Compound & Symmetry & Method & Result \\
\hline
InBP$_2$ & R3m & LDA & volume of the conventional unit cell (hexagonal axes, Z = 3) 210.6 Å³ \\
L12 LuAl3 & Pm-3m & r2SCAN & volume of the conventional unit cell (Z = 1) 71.96 Å³ \\
Rb$_2$PtBr$_5$ & P4/mmm & r2SCAN+rVV10 & volume of the conventional unit cell (Z = 2) 551.2 Å³ \\
Sc$_2$Se$_3$ (scandium(III) selenide) & Pnma & SevenNet-l3i5 (machine-learned potential) & volume of the conventional unit cell 434.8 Å³; number of formula units Z 4 \\
Te$_2$Se & C2 & r2SCAN+rVV10 & volume of the conventional unit cell (6 atoms) 187.7 Å³ \\
NbTaCo6 & P4/mmm & PET-OMat-S (machine-learned potential) & volume of the conventional unit cell (8 atoms) 96.42 Å³ \\
SrCdAs2 & Pnma & r2SCAN+rVV10 & volume of the conventional unit cell (Z = 4) 398.4 Å³ \\
Ag$_5$BiSeS$_3$ & P2$_1$ & r2SCAN+rVV10 & volume of the conventional unit cell (40 atoms) 845.6 Å³ \\